DFT results

With r²SCAN, we obtain for AgCrSe2 (R3m) a cell volume V (hexagonal axes, Z = 3) of 254.3 Å³.
With LDA, we obtain for NSc6Sn2 (Fm-3m) a cell volume V (36 atoms) of 675.1 Å³.
Calculations on Au2CrPd9 (P4/mmm) with GGA-PBEsol yield a cell volume V of 178.0 Å³, a number of atoms in the cell of 12 and a volume per atom of 14.84 Å³.
With PET-MAD-S 1.6 (machine-learned potential), we obtain for Ru (Fm-3m) a cell volume V of 54.36 Å³, a number of atoms in the cell of 4 and a volume per atom of 13.59 Å³.
With r2SCAN+rVV10, we obtain for BrIZr (R-3m) a cell volume V (hexagonal axes, 36 atoms) of 1002 Å³.
With vdW-DF3-opt1, we obtain for ordered Mg0.2Zn0.8S0.2Te0.8 (I-4m2) a cell volume V (20 atoms) of 543.4 Å³.
Calculations on Hf2N4VZr (Cmmm) with PET-OMat-S (machine-learned potential) yield a cell volume V of 178.7 Å³ and a number of formula units Z of 2.
With r²SCAN, we obtain for Hf3Rh4Si4 (Immm) a cell volume V of 337.5 Å³ and a number of atoms in the cell of 22.
Calculations on Ca7Co6O19 (P1) with r²SCAN yield a cell volume V of 349.8 Å³, a number of atoms in the cell of 32 and a volume per atom of 10.93 Å³.
With GGA-PBEsol, we obtain for RhSeY (F-43m) a cell volume V (12 atoms) of 242.1 Å³.
With r²SCAN, we obtain for As2GaIn (R3m) a cell volume V (hexagonal axes) of 614.8 Å³ and a number of formula units Z of 6.
With GGA-PBE, we obtain for CI3Na3O2 (Cmcm) a cell volume V (Z = 4) of 1337 Å³ and a volume per atom of 37.13 Å³.
Calculations on Al2O6ScY (Imm2) with r²SCAN yield a cell volume V of 196.1 Å³ and a number of formula units Z of 2.
Calculations on CuS (F-43m) with rev-vdW-DF2 yield a cell volume V (8 atoms) of 139.4 Å³.
Calculations on ordered Mg2Si0.5Ge0.5O4 (P3m1) with SevenNet-0+D3(BJ) (machine-learned potential) yield a cell volume V (14 atoms) of 150.6 Å³ and a volume per atom of 10.75 Å³.
With MACE-MPA-0 (a learned potential that was trained on PBE), at its own relaxed structure and not DFT's, we obtain for zinc-blende GaP (F-43m) a cell volume V of 167.0 Å³ and a number of formula units Z of 4.
Calculations on ReS4W (P-6m2) with LDA yield a cell volume V of 100.4 Å³ and a number of formula units Z of 1.
With GGA-PBEsol, we obtain for Ge3Ru4Ta (I4/mmm) a cell volume V (Z = 2) of 224.8 Å³ and a volume per atom of 14.05 Å³.
Calculations on K3O6Sr2Ta (C2/m) with r²SCAN yield a cell volume V (Z = 2) of 392.6 Å³.
With LDA, we obtain for BiLa (Fm-3m) a cell volume V (8 atoms) of 274.9 Å³ and a volume per atom of 34.36 Å³.
Calculations on AcRu2Ge2 (Fddd) with r²SCAN yield a cell volume V (40 atoms) of 830.4 Å³.
Calculations on Co2Ge6Ir3RhSr3 (F222) with GGA-PBEsol yield a cell volume V (60 atoms) of 1090 Å³.
Calculations on Sb3S2 (I4/mmm) with rVV10 yield a cell volume V (10 atoms) of 259.9 Å³.
With r²SCAN, we obtain for Ti3Se (Cmcm) a cell volume V of 260.5 Å³ and a number of atoms in the cell of 16.
Calculations on sphalerite TeZn with LDA yield a cell volume V (Z = 4) of 217.0 Å³ and a volume per atom of 27.12 Å³.
With PET-MAD-S 1.6 (machine-learned potential), we obtain for TaNbPd6 (P-6m2) a cell volume V (8 atoms) of 122.3 Å³ and a volume per atom of 15.29 Å³.
Calculations on Mg(XeF2)2(BF4)2 (Fdd2) with r2SCAN+rVV10 yield a cell volume V of 2149 Å³, a number of atoms in the cell of 136 and a volume per atom of 15.80 Å³.
Calculations on As4CrV5 (P4/m) with GGA-PBE yield a cell volume V of 296.0 Å³ and a number of atoms in the cell of 20.
With r²SCAN, we obtain for Nb2Se (C2/m) a cell volume V of 450.5 Å³ and a number of formula units Z of 8.
Calculations on FeTiV2 (Immm) with HSE yield a cell volume V (8 atoms) of 102.8 Å³ and a volume per atom of 12.85 Å³.
Calculations on AgAuNb10 (C2/m) with PET-MAD-S 1.6 (machine-learned potential) yield a cell volume V of 430.3 Å³, a number of atoms in the cell of 24 and a volume per atom of 17.93 Å³.
Calculations on AlGa2Pt5 (Pbam) with r²SCAN yield a cell volume V (16 atoms) of 236.2 Å³.